Simulation summary

HfTiNi in Cmcm, orthorhombic; r²SCAN; ε″ (interband, 0.5 eV) 45; ε″ (interband, 0.75 eV) 44; ε″ (interband, 1 eV) 39; ε″ (interband, 1.25 eV) 39; ε″ (interband, 1.5 eV) 39; ε″ (interband, 2 eV) 20
ZrVSe3Te in P3m1, trigonal; HSE (remark: doubtful: it includes the strain energy of another functional's geometry); ΔH_f -1.1 eV per atom
MgPt7Sb2 in I4/mmm, tetragonal; r²SCAN; nearest-neighbour bond length d(Pt–Sb) 2.69 Å; nearest-neighbour bond length d(Mg–Pt) 2.79 Å
RhPd2Zn5 in I4/mmm, tetragonal; r²SCAN; R at λ = 450 nm 40 %; R at λ = 550 nm 57 %; R at λ = 633 nm 63 %; R at λ = 650 nm 64 %
NiAu4Zn5 in P4/mmm; r²SCAN; ħω_p (intraband, unscreened) 8.03 eV; minimum unscreened plasma energy over polarizations 7.21 eV; lowest plasmon energy ħω_pl 11.60 eV; plasmonic quality factor −ε_1/ε_2 at 633 nm 1.0; solar absorptance α_s (opaque) 22 %; visible light transmittance of a 10 nm film 32 %
dicalcium hexaborate in P21/c, monoclinic, substitutional C impurity at the O site, Wyckoff position 4e (0.11, 0.64, 0.03), at the chemical potential limit most favorable to the defect; r²SCAN with HSE06 band edges (remark: further charges may be stable); formation energy at the VBM for charge state +1 1.55 eV; formation energy at the VBM for charge state 0 4.10 eV; formation energy at the VBM for charge state -1 7.66 eV; formation energy at the VBM for charge state -2 12.82 eV
Sr13Al6Si8O in C2/m, monoclinic, neutral missing Al atom, 4i site at (0.07, 0, 0.31), Al-rich conditions; r²SCAN (remark: ends as Si on Al's site beside a vacancy of Si); defect formation energy 1.1 eV
V2Cr3Fe in R-3m; GGA-PBEsol; theoretical density 7.337 g/cm³; mean nearest-neighbour distance 2.441 Å; a-axis length 4.604 Å; length of lattice vector c 11.60 Å; mean V-site bond distance (CN = 16) 2.756 Å
K2CdSi in Cmcm, orthorhombic; SevenNet-0 (machine-learned potential); softest optical mode frequency at q = 0 (negative if unstable) 51.61 1/cm
ScZrNbAl3 in R3m, rhombohedral, (11-20) face; r²SCAN; surface energy 1.8 J/m^2
NaIn4GeSb3 in P-43m; r²SCAN+rVV10; net spin moment 0.0 μB/atom
YPd2Zn4 in P42/mnm, tetragonal, (100) face, thickness t = 3.7 Å; optB88-vdW (remark: doubtful); electronic density of states near the Fermi level (within about 0.2 eV) 0.636 states/eV per atom
Sr2PbS3 in P-3m1, trigonal; DSH; calculated E_g (direct) 3.222 eV
MnP4 in Cc; r²SCAN; F_vib(50 K) 64 meV atom⁻¹; F_vib(100 K) 63 meV atom⁻¹; F_vib(200 K) 57 meV atom⁻¹; F_vib(298 K) 44 meV atom⁻¹; F_vib(600 K) -35 meV atom⁻¹; F_vib(1000 K) -195 meV atom⁻¹
C12H10N2O4SZn in C2/c, monoclinic; r²SCAN+rVV10; 2p orbital population per N atom (occupied states) 3.7; occupied N 2p band centre relative to the VBM -4.80 eV; 1s orbital population per H atom (occupied states) 0.7; occupied H 1s band centre relative to the VBM -5.91 eV; 3d orbital population per Zn atom (occupied states) 9.9; occupied Zn 3d band centre relative to the VBM -4.73 eV
YZrCu4Si4 in P4/mmm; r²SCAN; average Bader volume of Y 14.5 Å^3; average Bader volume of Zr 14.8 Å^3; average Bader volume of Cu 13.4 Å^3; average Bader volume of Si 16.5 Å^3